Q: What does DFT (r2SCAN) give for the yttrium–carbon complex (Y_{Hf}–C_{O}) in monoclinic HfO₂ (P2₁/c, #14) (remark: C_O–Y_Hf(+5) has rearranged away from the named sites; C_O–Y_Hf(+5) may not be converged)?
A: The metastable transition level above valence band (+5/+4) is 2.02 eV.

Q: What does hybrid DFT (HSE06) give for the lithium–calcium complex (Li_{Ga}–Ca_{Ga}) in GaN (remark: the host may rearrange around Ca_Ga–Li_Ga(0))?
A: The metastable transition level above valence band (0/-1) is 1.67 eV and the metastable transition level below conduction band (0/-1) is 1.53 eV.

Q: What does hybrid DFT (HSE06) give for the carbon–boron complex (Cᵢ–B_{C}) in 4H-CSi (P6₃mc, #186) (remark: B_C–C_i(+1) has rearranged away from the named sites)?
A: The metastable transition level above valence band (+1/0) is 3.01 eV and the metastable transition level below conduction band (+1/0) is 0.13 eV.

Task: estimate the hybrid DFT (HSE06) result for an oxygen–beryllium divacancy (V_{O}–V_{Be}) in wurtzite BeO (P6₃mc, #186) (remark: v_Be–v_O(-4) is lower with its parts further apart; v_Be–v_O(-4) may not be converged).
Answer: metastable transition level above valence band (-3/-4) 9.20 eV and metastable transition level below conduction band (-3/-4) 0.38 eV